Simulation summary

1. double perovskite AlO6Sr2Ta: PBEsol volume of the conventional unit cell 470.5 Å³, number of formula units Z 4
2. AuTi2 (space group I4/mmm): HSE06 volume of the conventional unit cell (6 atoms) 101.3 Å³
3. B3N3Sb4Te3 (space group P3): rev-vdW-DF2 volume of the conventional unit cell 300.6 Å³, number of atoms in the cell 13
4. ordered InP0.5As0.5 (space group Cm): SevenNet-l3i5 (machine-learned potential) volume of the conventional unit cell 448.7 Å³, number of atoms in the cell 16
5. AuCNiY2 (space group P4/mmm): r2SCAN volume of the conventional unit cell 91.10 Å³, number of atoms in the cell 5
6. TaNbN (space group Cm): PET-OMAD-S (machine-learned potential) volume of the conventional unit cell 236.8 Å³, number of atoms in the cell 18
7. O4Ti2V (space group Fdd2): r2SCAN+U volume of the conventional unit cell (Z = 8) 594.7 Å³
8. Al4Co2GaZr (space group I4/mmm): r2SCAN volume of the conventional unit cell (Z = 2) 229.0 Å³, volume per atom 14.31 Å³
9. Au2In2S3Te (space group C2): PBEsol volume of the conventional unit cell 403.0 Å³, number of formula units Z 2
10. CdMgTe5Zn3 (space group P1): PBEsol volume of the conventional unit cell 301.2 Å³, number of atoms in the cell 10
11. BaMg2SSe2 (space group Imm2): PET-OMat-S (machine-learned potential) volume of the conventional unit cell 310.1 Å³, number of formula units Z 2
12. Fe2Ni9Pt (space group P4/mmm): EAM (force field) volume of the conventional unit cell 133.9 Å³, number of atoms in the cell 12, volume per atom 11.16 Å³
13. K2SeSnTe (space group P2_1/m): PET-OMAD-S (machine-learned potential) volume of the conventional unit cell 383.2 Å³, number of atoms in the cell 10
14. Cl8InLiPu2 (space group P2/m): r2SCAN+rVV10 volume of the conventional unit cell (12 atoms) 346.9 Å³
15. Ba2O6PtTi (space group Fm-3m): r2SCAN-L volume of the conventional unit cell (Z = 4) 520.8 Å³
16. Al4FeNi2 (space group I4/mmm): MACE-MPA-0 (machine-learned potential) volume of the conventional unit cell (Z = 2) 185.6 Å³, volume per atom 13.26 Å³
17. AlGa3In4N8 (space group P3m1): PET-OMat-S (machine-learned potential) volume of the conventional unit cell 219.8 Å³, number of formula units Z 1, volume per atom 13.74 Å³
18. GeO6Ti2 (space group C2): PBEsol volume of the conventional unit cell 306.3 Å³, number of formula units Z 2, volume per atom 17.02 Å³
19. IrNi2O5 (space group P2_1/c): r2SCAN+U volume of the conventional unit cell 313.3 Å³, number of atoms in the cell 32, volume per atom 9.790 Å³
20. MgNiC2O6 (space group R-3): PBEsol volume of the conventional unit cell (hexagonal axes) 270.6 Å³, number of atoms in the cell 30
21. AsAu2BBa (space group I4mm): HSE06 volume of the conventional unit cell (10 atoms) 239.8 Å³
22. C2CoSc (space group P4/nmm): r2SCAN+rVV10 volume of the conventional unit cell 79.44 Å³, number of atoms in the cell 8
23. N4Nb3 (space group Pbcn): r2SCAN volume of the conventional unit cell (28 atoms) 323.1 Å³
24. BiEu3N (space group Pm-3m): r2SCAN+rVV10 volume of the conventional unit cell (5 atoms) 126.8 Å³
25. GeSiTi2Zr2 (space group P4mm): HSE06 volume of the conventional unit cell 106.4 Å³, number of formula units Z 1, volume per atom 17.74 Å³
26. ZrNbMo2 (space group P2/m): PBE volume of the conventional unit cell (4 atoms) 70.99 Å³
27. Sr2HfAlO6 (space group Fm-3m): PBEsol volume of the conventional unit cell (Z = 4) 490.1 Å³
28. Ge2In3 (space group P2_1/m): r2SCAN volume of the conventional unit cell (80 atoms) 2066 Å³
29. CdI3K (space group Pm-3m): PBEsol volume of the conventional unit cell (Z = 1) 202.0 Å³
30. Ag2CuIn2 (space group C2/m): PBEsol volume of the conventional unit cell 180.6 Å³, number of formula units Z 2, volume per atom 18.06 Å³
31. CrNi6O8 (space group Fm-3m): r2SCAN+U volume of the conventional unit cell 579.6 Å³, number of formula units Z 4, volume per atom 9.660 Å³
32. CrF4Na (space group P2_1/c): r2SCAN+U volume of the conventional unit cell 297.8 Å³, number of atoms in the cell 24, volume per atom 12.41 Å³